First-principles data

| compound | space group | theory | result |
|---|---|---|---|
| As2 S3 Sn1 Y6 | No. 12 | r²SCAN | mean Y Bader volume 15.9 Å³; mean Sn Bader volume 38.0 Å³; mean As Bader volume 33.1 Å³; mean S Bader volume 29.2 Å³ |
| Ti3Al | Pm-3n | r²SCAN | mean Ti Bader volume 14.6 Å³; mean Al Bader volume 23.4 Å³ |
| LaY2HfN4 | P2/m | r²SCAN | mean La Bader volume 17.9 Å³; mean Y Bader volume 13.4 Å³; mean Hf Bader volume 12.0 Å³; mean N Bader volume 15.1 Å³ |
| Cs1 Cu3 Er2 Se5 | No. 63 | r²SCAN | mean Cs Bader volume 33.3 Å³; mean Er Bader volume 15.3 Å³; mean Cu Bader volume 15.0 Å³; mean Se Bader volume 29.7 Å³ |
| Hf1 Nb3 Ti1 | No. 63 | r²SCAN | mean Hf Bader volume 17.5 Å³; mean Ti Bader volume 12.7 Å³; mean Nb Bader volume 21.0 Å³ |
| Dy2FeC4 | Ibam | r²SCAN | mean Dy Bader volume 14.7 Å³; mean Fe Bader volume 11.3 Å³; mean C Bader volume 12.2 Å³ |
| Al4 Co1 O8 Zn1 | No. 216 | r2SCAN+U | mean Zn Bader volume 10.2 Å³; mean Co Bader volume 10.6 Å³; mean Al Bader volume 3.2 Å³; mean O Bader volume 12.4 Å³ |
| Ir1 S1 Te2 Y4 | No. 10 | r2SCAN+rVV10 | mean Y Bader volume 16.0 Å³; mean Ir Bader volume 35.5 Å³; mean Te Bader volume 39.8 Å³; mean S Bader volume 28.9 Å³ |
| Au3 Pd8 | No. 12 | r²SCAN | mean Pd Bader volume 15.0 Å³; mean Au Bader volume 17.2 Å³ |
| AgZn2GaO4 | I-42m | r²SCAN | mean Ag Bader volume 18.8 Å³; mean Zn Bader volume 10.6 Å³; mean Ga Bader volume 8.7 Å³; mean O Bader volume 13.0 Å³ |
| Na5 P2 Rb1 | No. 71 | r2SCAN+rVV10 | mean Rb Bader volume 36.4 Å³; mean Na Bader volume 13.4 Å³; mean P Bader volume 66.9 Å³ |
| AcRePO | P4/nmm | r²SCAN | mean Ac Bader volume 22.2 Å³; mean Re Bader volume 18.4 Å³; mean P Bader volume 21.1 Å³; mean O Bader volume 13.6 Å³ |